First-principles data

Task: estimate the DFT-r2SCAN result for tetragonal Cd2GeSe4 (100) (No. 121).
Answer: E_surf 0.3 J/m2

Task: estimate the DFT-r2SCAN result for tetragonal Al2BaGe2 (105) (No. 139).
Answer: E_surf 0.6 J/m2

Q: What does DFT-PBEsol give for the (101) surface of Rb2TcCl2Br4 (I4/mmm) (5.8 Å film)?
A: The E_surf is 0.1 J/m2.

Task: estimate the r2SCAN+rVV10 result for monoclinic Bi2Ag2MgCa (210) (No. 11).
Answer: E_surf 0.6 J/m2

Task: estimate the r2SCAN+rVV10 result for triclinic Cs(C2HO4)(C2H2O4)·2H2O (10-1) (No. 2) (O-terminated, with 2 H beneath).
Answer: E_surf 0.3 J/m2

Q: What does DFT-PBEsol give for hexagonal AlZr6Te2 (10-10) (No. 189)?
A: The E_surf is 1.3 J/m2.

Q: What does DFT-r2SCAN give for cubic Al7Cu16Tm6 (111) (No. 225)?
A: The E_surf is 1.6 J/m2.

Q: What does r2SCAN+rVV10 give for monoclinic Cu2Sc6O (011) (No. 14)?
A: The E_surf is 1.7 J/m2.

Q: What does DFT-r2SCAN give for tetragonal InAg7P8N16 (101) (No. 81) (remark: perhaps lowered by a distortion)?
A: The E_surf is 1.2 J/m2.

Q: What does r2SCAN+rVV10 give for the (001) surface of PbYCuS3 (Pnma)?
A: The E_surf is 0.5 J/m2.

Q: What does DFT-r2SCAN give for monoclinic Cr2In2O7 (22-1) (No. 9) (remark: may be polar)?
A: The E_surf is 1.2 J/m2.

Q: What does DFT-r2SCAN give for the (112) surface of LaAu2In2 (I4/mmm) (ending in Au over LaIn2)?
A: The E_surf is 0.8 J/m2.

Q: What does r2SCAN+rVV10 give for the (110) surface of Ca3Bi2O (Pbam)?
A: The E_surf is 0.6 J/m2.

Q: What does r2SCAN+rVV10 give for chalcopyrite BeCN2 (100)?
A: The E_surf is 3.4 J/m2.

Q: What does DFT-r2SCAN give for orthorhombic ZnCa2P2 (001) (No. 36) (remark: may be polar)?
A: The E_surf is 0.9 J/m2.

Q: What does DFT-r2SCAN give for tetragonal Zr2Ge (103) (No. 140)?
A: The E_surf is 2.1 J/m2.